crystal  space group  case  theory  result  measured
Ba<sub>4</sub>ZrAs<sub>4</sub>  P4<sub>2</sub>/nmc  at a temperature of 300 K  r2SCAN+rVV10  κ<sub>L</sub> 1.3 W/mK; isotopically pure lattice thermal conductivity 1.3 W/mK; κ<sub>lat</sub> (grain size 100 nm) 0.93 W/mK; lattice thermal diffusivity α<sub>L</sub> 1.2 mm²/s; volumetric heat capacity at constant volume 1.14 MJ/(m³ K); heat-capacity-weighted anharmonic linewidth (% of frequency) 2.2  -
Sr<sub>2</sub>Ni(BO<sub>3</sub>)<sub>2</sub>  C2/m  at a temperature of 300 K  r2SCAN+U  κ<sub>L</sub> 3.9 W/mK; isotopically pure lattice thermal conductivity 4.0 W/mK; κ<sub>lat</sub> (grain size 100 nm) 3.1 W/mK; lattice thermal diffusivity α<sub>L</sub> 1.5 mm²/s; volumetric heat capacity at constant volume 2.53 MJ/(m³ K); heat-capacity-weighted anharmonic linewidth (% of frequency) 2.3  -
Sc<sub>2</sub>In<sub>4</sub>O<sub>9</sub>  P-3c1  at a temperature of 600 K  r²SCAN  phononic part of the thermal conductivity for heat flow along the crystallographic a axis 4.9 W/mK; lattice thermal conductivity along the b axis 4.9 W/mK; lattice part of the thermal conductivity along c 4.9 W/mK  -
RbTbCdTe<sub>3</sub>  Cmcm  at a temperature of 300 K  r2SCAN+rVV10  phononic part of the thermal conductivity for heat flow along the crystallographic a axis 1.6 W/mK; lattice thermal conductivity along the b axis 0.39 W/mK; lattice part of the thermal conductivity along c 0.99 W/mK  -
Rb<sub>6</sub>AlSb<sub>3</sub>  P2<sub>1</sub>/m  at a temperature of 300 K  r2SCAN+rVV10  κ<sub>L</sub> 0.38 W/mK; isotopically pure lattice thermal conductivity 0.38 W/mK; κ<sub>lat</sub> (grain size 100 nm) 0.34 W/mK; lattice thermal diffusivity α<sub>L</sub> 0.37 mm²/s; volumetric heat capacity at constant volume 1.02 MJ/(m³ K); heat-capacity-weighted anharmonic linewidth (% of frequency) 4.2  -
Ca<sub>2</sub>InAlSe<sub>5</sub>  Cmc2<sub>1</sub>  at a temperature of 300 K  r2SCAN+rVV10  phononic part of the thermal conductivity for heat flow along the crystallographic a axis 1.8 W/mK; lattice thermal conductivity along the b axis 0.54 W/mK; lattice part of the thermal conductivity along c 0.69 W/mK  -
Ba<sub>2</sub>Hf<sub>7</sub>O<sub>16</sub>  R-3  at a temperature of 300 K  r²SCAN  phononic part of the thermal conductivity for heat flow along the crystallographic a axis 3.9 W/mK; lattice thermal conductivity along the b axis 3.9 W/mK; lattice part of the thermal conductivity along c 6.1 W/mK  -
wurtz-stannite Cu<sub>2</sub>CdSiS<sub>4</sub>  -  at a temperature of 600 K  r²SCAN  phononic part of the thermal conductivity for heat flow along the crystallographic a axis 1.9 W/mK; lattice thermal conductivity along the b axis 1.5 W/mK; lattice part of the thermal conductivity along c 1.9 W/mK  -
ThNiSn  F-43m  at 300 K  r²SCAN  κ<sub>L</sub> 6.6 W/mK; isotopically pure lattice thermal conductivity 6.7 W/mK; κ<sub>lat</sub> (grain size 100 nm) 4.7 W/mK; lattice thermal diffusivity α<sub>L</sub> 3.8 mm²/s; volumetric heat capacity at constant volume 1.71 MJ/(m³ K); heat-capacity-weighted anharmonic linewidth (% of frequency) 1.2  -
CaMg2MnS4  I4/mmm  at 300 K  r²SCAN  κ<sub>L</sub> 3.2 W/mK; isotopically pure lattice thermal conductivity 3.3 W/mK; κ<sub>lat</sub> (grain size 100 nm) 2.5 W/mK; lattice thermal diffusivity α<sub>L</sub> 1.6 mm²/s; volumetric heat capacity at constant volume 2.00 MJ/(m³ K); heat-capacity-weighted anharmonic linewidth (% of frequency) 5.1  -
SnTe  Pnma  at a temperature of 300 K  r2SCAN+rVV10  phononic part of the thermal conductivity for heat flow along the crystallographic a axis 0.68 W/mK; lattice thermal conductivity along the b axis 2.1 W/mK; lattice part of the thermal conductivity along c 1.3 W/mK  SnTe (Fm-3m): thermal conductivity = 9.1 W/(m K) (300 K)
Ag<sub>2</sub>WS<sub>4</sub>  P-42m  at a temperature of 300 K  r2SCAN+rVV10  phononic part of the thermal conductivity for heat flow along the crystallographic a axis 2.5 W/mK; lattice thermal conductivity along the b axis 2.5 W/mK; lattice part of the thermal conductivity along c 0.81 W/mK  -
VF4  P21/c  at 300 K  r2SCAN+U+rVV10  κ<sub>L</sub> 2.6 W/mK; isotopically pure lattice thermal conductivity 2.6 W/mK; κ<sub>lat</sub> (grain size 100 nm) 2.4 W/mK; lattice thermal diffusivity α<sub>L</sub> 0.96 mm²/s; volumetric heat capacity at constant volume 2.72 MJ/(m³ K); heat-capacity-weighted anharmonic linewidth (% of frequency) 5.2  -
Ba<sub>3</sub>Fe<sub>2</sub>RhO<sub>9</sub>  P6<sub>3</sub>mc  at a temperature of 300 K  r2SCAN+U  phononic part of the thermal conductivity for heat flow along the crystallographic a axis 3.2 W/mK; lattice thermal conductivity along the b axis 3.2 W/mK; lattice part of the thermal conductivity along c 2.7 W/mK  -
orthorhombic LaS<sub>2</sub>  -  at a temperature of 600 K  r²SCAN  κ<sub>L</sub> 1.5 W/mK; isotopically pure lattice thermal conductivity 1.5 W/mK; κ<sub>lat</sub> (grain size 100 nm) 1.3 W/mK; lattice thermal diffusivity α<sub>L</sub> 0.85 mm²/s; volumetric heat capacity at constant volume 1.74 MJ/(m³ K); heat-capacity-weighted anharmonic linewidth (% of frequency) 4.1  -
Mg2FeF6  P42/mnm  at 300 K  r2SCAN+U  phononic part of the thermal conductivity for heat flow along the crystallographic a axis 9.8 W/mK; lattice thermal conductivity along the b axis 9.8 W/mK; lattice part of the thermal conductivity along c 11 W/mK  -